DFT results

Task: estimate the r2SCAN+rVV10 result for AgIn2AsSe2 (space group I-4m2).
Answer: 1D u_rms(Ag) at 0 K 0.059 Å, 1D u_rms(In) at 0 K 0.043 Å, 1D u_rms(As) at 0 K 0.044 Å and 1D u_rms(Se) at 0 K 0.048 Å

Task: estimate the r2SCAN+SOC result for VRuGe (space group P-3m1).
Answer: Ru orbital magnetic moment (spin quantization axis along c) 0.010 μB

Task: estimate the revTPSS result for BaCuGa2 (space group R-3m) (remark: doubtful: it includes the strain energy of another functional's geometry).
Answer: formation energy from the elements -0.3 eV per atom

Q: What does r²SCAN give for melt-quenched amorphous antimony-selenium-sulfur (37 at.% Sb, 26 at.% Se and 37 at.% S) (remark: a learned potential made the glass)?
A: The zero-frequency dielectric constant is 20.7.

Q: What does r²SCAN give for Ac3Cu2GaO9 (space group P-3m1)?
A: The formation energy from the elements is -2.5 eV per atom.

Task: estimate the r²SCAN result for Zr2MnIr (space group P4/mmm).
Answer: saturation magnetisation μ_0M_s 0.35 T and spin polarization of the density of states at the Fermi level -14 %

Task: estimate the r2SCAN+rVV10 shifted to the HSE06 gap result for Ag2Cu2Cl5 (space group P21/m).
Answer: n∞ 2.42, ion-clamped dielectric constant 5.85, optical constant n at 589 nm 2.47, birefringence in the long-wavelength limit 0.877, birefringence Δn at 589 nm 1.231 and direct absorption edge (α = 1 μm⁻¹) 1.40 eV

Task: estimate the r²SCAN result for BiCu2O4 (space group I41/a).
Answer: energy above the convex hull 0.0 meV/atom, cohesive energy 4.00 eV per atom, D_calc 8.19 g cm⁻³ and formation enthalpy with spin-orbit coupling -0.864 eV per atom

Q: What does r2SCAN+rVV10 with HSE06 band edges give for Pt(111) on Al-ended LiAlO2(101) (γ-LiAlO2 structure)?
A: The n-type barrier height is 3.68 eV.

Q: What does r²SCAN give for La4Rh7P6 (space group Im-3m)?
A: The magnetic moment is 0.0 μB per atom.

Q: What does r²SCAN give for Ca5Ge3O11 (space group P-1)?
A: The phonon free energy Fph(50 K) is 66 meV/atom, the phonon free energy Fph(100 K) is 64 meV/atom, the phonon free energy Fph(200 K) is 55 meV/atom, the phonon free energy Fph(298 K) is 38 meV/atom, the phonon free energy Fph(600 K) is -51 meV/atom and the phonon free energy Fph(1000 K) is -223 meV/atom.

Task: estimate the r²SCAN result for an Ir dopant on a Ti site in half-Heusler TiPtGe (substitution level 1/8).
Answer: calculated highest occupied to lowest unoccupied eigenvalue gap 0.000 eV

Q: What does r2SCAN+rVV10 give for HgNpSnCl6 (space group P312)?
A: The magnitude of the Np spin magnetic moment with spin-orbit coupling is 2.75 μB and the total ms (with SOC) is 2.87 μB per formula unit.

Q: What does HSE give for Pd2Zn3 (space group P-3m1) ((0001) plane strained biaxially by +3%)?
A: The N(E) within ~0.2 eV of EF is 0.267 states/eV per atom.

Q: What does r²SCAN give for LiInSiF6 (space group P312)?
A: The formation energy from the elements is -3.0 eV per atom.

Task: estimate the r2SCAN+SOC result for holes in InNbO4 (space group Pnc2).
Answer: thermopower S with 1e+18 carriers/cm³ at 300 K 686 μV/K, thermopower S with 1e+19 carriers/cm³ at 300 K 487 μV/K, thermopower S with 1e+20 carriers/cm³ at 300 K 291 μV/K and thermopower S with 1e+21 carriers/cm³ at 300 K 112 μV/K